Task: estimate the PBEsol result for Zr₅Ru₄Co in P4/mmm, No. 123.
Answer: conventional cell volume (Z = 1) 166.0 Å³

Task: estimate the r2SCAN+rVV10 result for K₃NbSe₄ in I4̄3m, No. 217.
Answer: conventional cell volume 501.0 Å³ and number of formula units Z 2

Q: What does PBEsol give for VWGe₄ in C2/m, No. 12?
A: The conventional cell volume is 175.6 Å³ and the number of formula units Z is 2.

Q: What does r2SCAN give for TaNSe in P2₁/c, No. 14?
A: The conventional cell volume is 175.5 Å³, the number of formula units Z is 4 and the volume per atom is 14.63 Å³.

Q: What does MACE-MPA-0 (machine-learned potential) give for Ba₂HgIn₂O₆ in R3̄m, No. 166?
A: The conventional cell volume (hexagonal axes, 33 atoms) is 663.4 Å³.

Q: What does r2SCAN give for NiAs-type AlAs in P6₃/mmc, No. 194?
A: The conventional cell volume is 72.28 Å³ and the number of formula units Z is 2.

Q: What does PBEsol give for Hf₂Si in I4/mcm, No. 140?
A: The conventional cell volume is 217.7 Å³ and the number of formula units Z is 4.

Task: estimate the revPBE result for Pt₄GeSi₃ in Pm, No. 6.
Answer: conventional cell volume 128.6 Å³ and number of formula units Z 1

Task: estimate the rVV10 result for In2Ga2TeS5 in Cm.
Answer: conventional cell volume 499.0 Å³ and number of formula units Z 2

Q: What does r2SCAN give for CaCu2SiSe4 in I-42m?
A: The conventional cell volume is 369.4 Å³ and the number of atoms in the cell is 16.

Task: estimate the r2SCAN result for Sr₂YAlO₅ in P4/mmm, No. 123.
Answer: conventional cell volume 236.9 Å³ and number of atoms in the cell 18

Task: estimate the r2SCAN result for ZnGa₄P₄S in Imm2, No. 44.
Answer: conventional cell volume (20 atoms) 403.2 Å³

Task: estimate the r2SCAN result for WMoPAs₃ in Cm, No. 8.
Answer: conventional cell volume (12 atoms) 196.3 Å³

Q: What does r2SCAN+rVV10 give for CsSrBr3 in P4/mbm?
A: The conventional cell volume (Z = 2) is 399.5 Å³.

Task: estimate the r2SCAN result for Rb₅AlO₄ in Pbca, No. 61.
Answer: conventional cell volume 1768 Å³, number of atoms in the cell 80 and volume per atom 22.10 Å³

Q: What does r2SCAN give for NaInSn₂ in P2₁2₁2₁, No. 19?
A: The conventional cell volume (16 atoms) is 480.0 Å³ and the volume per atom is 30.00 Å³.

Task: estimate the r2SCAN result for NdMoReO₈ in P2₁/c, No. 14.
Answer: conventional cell volume 750.2 Å³ and number of atoms in the cell 44

Q: What does r2SCAN+rVV10 give for ZrNb₂O₇ in Cm, No. 8?
A: The conventional cell volume is 847.8 Å³ and the number of formula units Z is 6.

Task: estimate the PET-OMat-S (machine-learned potential) result for HfAu in Pmma.
Answer: conventional cell volume 77.92 Å³ and number of formula units Z 2

Q: What does PBEsol give for Mn2OsSi in Pmmm (remark: doubtful)?
A: The conventional cell volume is 47.76 Å³ and the number of formula units Z is 1.

Task: estimate the PBEsol result for MgBi2O6 in P-421m.
Answer: conventional cell volume (Z = 2) 237.4 Å³

Q: What does r2SCAN give for LaNbMoAl₄ in I4̄m2, No. 119?
A: The conventional cell volume is 262.6 Å³, the number of formula units Z is 2 and the volume per atom is 18.76 Å³.

Task: estimate the optB88-vdW result for YCoC₂ in Amm2, No. 38.
Answer: conventional cell volume 96.48 Å³ and number of atoms in the cell 8

Q: What does PBEsol give for BiNbO4 in Cmmm?
A: The conventional cell volume is 168.1 Å³, the number of atoms in the cell is 12 and the volume per atom is 14.01 Å³.